{"compound": "Y4Ga12Al", "space_group": "Im-3m", "method": "r2SCAN", "yttrium electric field gradient (V_zz) [×10²¹ V/m²]": 5.10, "Y quadrupolar asymmetry parameter η_Q": 0.00, "aluminum electric field gradient (V_zz) [×10²¹ V/m²]": 0.00}
{"compound": "Cu2AlS3", "space_group": "#9", "method": "r2SCAN", "plasma frequency ω_p [eV]": 2.43, "rms Fermi velocity ⟨v_F²⟩^(1/2) [×10⁵ m/s]": 2.72, "ρ·λ [×10⁻¹⁶ Ω m²]": 24.0, "minimum unscreened plasma frequency [eV]": 2.07, "Drude plasma energy (maximum over directions) [eV]": 2.88, "product of bulk resistivity and mean free path (ρ_0λ) along the optimal axis [×10⁻¹⁶ Ω m²]": 16.8}
{"compound": "YMnFe4", "space_group": "#216", "method": "r2SCAN", "magnetization M [Bohr magnetons per atom]": 2.23}
{"compound": "o-hafnia", "space_group": "#29", "system": "Sr_Hf-Sr_Hf pair", "method": "r2SCAN", "E(0/−1) - E_VBM [eV]": 0.29, "E(−1/−2) - E_VBM [eV]": 0.46, "E(−2/−4) - E_VBM [eV]": 0.88}
{"compound": "Ti5Sn2C3", "space_group": "#166", "method": "r2SCAN", "interband contribution to ε_2 at 3 eV": 14, "interband contribution to ε_2 at 5 eV": 10}
{"compound": "V(100) contact to monolayer WSe2", "method": "r2SCAN+rVV10 with HSE06 band edges", "remark": "the sheet didn't stay whole; this method failed a lab check: a barrier's change between two contacts, against spectra", "electron Schottky barrier [eV]": 0.754, "hole Schottky barrier [eV]": 0.995}
{"compound": "Pt2Pd9Ag", "space_group": "P4/mmm", "system": "neutral O interstitial, 24-atom cell, from the pure elements", "method": "HSE06", "remark": "doubtful: it includes the strain energy of another functional's geometry", "formation enthalpy [eV]": 1.38}
{"compound": "CaHgZn2S4", "space_group": "#121", "method": "r2SCAN", "formation energy [eV atom⁻¹]": -1.04}
{"compound": "Ti2AuH2", "space_group": "#139", "method": "LDA", "volume [A^3/atom]": 10.4}
{"compound": "MgCu2-type TmAl2", "method": "r2SCAN", "thulium electric field gradient (V_zz) [×10²¹ V/m²]": 0.00, "aluminum electric field gradient (V_zz) [×10²¹ V/m²]": 0.98, "Al quadrupolar asymmetry parameter η_Q": 0.00, "Al NQCC (absolute value) [MHz]": 3.49, "highest zero-field quadrupole resonance frequency of the Al nuclei [MHz]": 1.05}
{"compound": "AcRePO", "space_group": "P4/nmm", "method": "r2SCAN", "unscreened Drude plasma energy [eV]": 3.66, "smallest principal Drude plasma energy ħω_p [eV]": 0.28, "interband threshold energy E_ib [eV]": 0.45, "solar-weighted absorptance of an optically thick sample [%]": 60, "daylight transmittance of a 10 nm film [%]": 40, "hyperbolic spectral bandwidth Δ(ħω) [eV]": 0.43}
{"compound": "Mg2MnVO6", "space_group": "#1", "method": "r2SCAN+U", "average volume of magnesium atoms by Bader partitioning [Å3]": 4.6, "average volume of manganese atoms by Bader partitioning [Å3]": 7.9, "average volume of vanadium atoms by Bader partitioning [Å3]": 6.3, "average volume of oxygen atoms by Bader partitioning [Å3]": 12.7}